Q: What does r2SCAN give for Sr₃Pd₃Si₂ (space group Pnma)?
A: The Sr 4d partial density of states at the Fermi level per eV per Sr atom is 0.38, the Pd 4d partial density of states at the Fermi level per eV per Pd atom is 0.15 and the Si 3p partial density of states at the Fermi level per eV per Si atom is 0.44.

Q: What does r2SCAN give for BiGaAsO₆ (space group P3̄1c)?
A: The Bi 6s partial density of states at the Fermi level per eV per Bi atom is 0.43, the Bi 6p partial density of states at the Fermi level per eV per Bi atom is 0.017, the Ga 4s partial density of states at the Fermi level per eV per Ga atom is 0.004, the Ga 4p partial density of states at the Fermi level per eV per Ga atom is 0.015, the As 4s partial density of states at the Fermi level per eV per As atom is 0.007 and the As 4p partial density of states at the Fermi level per eV per As atom is 0.019.

Q: What does r2SCAN give for MnFeNiAl (space group F4̄3m)?
A: The Mn 3d partial density of states at the Fermi level per eV per Mn atom is 0.43, the Fe 3d partial density of states at the Fermi level per eV per Fe atom is 0.88, the Ni 3d partial density of states at the Fermi level per eV per Ni atom is 0.24 and the Al 3p partial density of states at the Fermi level per eV per Al atom is 0.17.

Task: estimate the r2SCAN result for MgZnAl (space group Pnma).
Answer: Zn 3d partial density of states at the Fermi level per eV per Zn atom 0.007 and Al 3p partial density of states at the Fermi level per eV per Al atom 0.24

Task: estimate the r2SCAN result for YRhPtIn (space group F4̄3m).
Answer: Y 4d partial density of states at the Fermi level per eV per Y atom 0.43, Rh 4d partial density of states at the Fermi level per eV per Rh atom 0.95, Pt 5d partial density of states at the Fermi level per eV per Pt atom 0.44, In 5s partial density of states at the Fermi level per eV per In atom 0.069 and In 5p partial density of states at the Fermi level per eV per In atom 0.48

Task: estimate the r²SCAN+rVV10 result for Sn₃Te₂Se (space group C2/c).
Answer: Sn 5s partial density of states at the Fermi level per eV per Sn atom 0.00, Sn 5p partial density of states at the Fermi level per eV per Sn atom 0.008, Te 5s partial density of states at the Fermi level per eV per Te atom 0.001, Te 5p partial density of states at the Fermi level per eV per Te atom 0.001 and Se 4p partial density of states at the Fermi level per eV per Se atom 0.001

Task: estimate the r2SCAN result for Yb₂CdPb (space group Fm3̄m).
Answer: Yb 5d partial density of states at the Fermi level per eV per Yb atom 0.51, Yb 4f partial density of states at the Fermi level per eV per Yb atom 0.23, Cd 4d partial density of states at the Fermi level per eV per Cd atom 0.003, Pb 6s partial density of states at the Fermi level per eV per Pb atom 0.044 and Pb 6p partial density of states at the Fermi level per eV per Pb atom 0.072

Q: What does r2SCAN give for MnFeIrGa (space group F4̄3m)?
A: The Mn 3d partial density of states at the Fermi level per eV per Mn atom is 0.32, the Fe 3d partial density of states at the Fermi level per eV per Fe atom is 0.71, the Ir 5d partial density of states at the Fermi level per eV per Ir atom is 0.39, the Ga 4s partial density of states at the Fermi level per eV per Ga atom is 0.032 and the Ga 4p partial density of states at the Fermi level per eV per Ga atom is 0.23.